## Nb5TcO15 (Cc)
r2SCAN results
cell volume (84 atoms): 1002 Å³
volume per atom: 11.93 Å³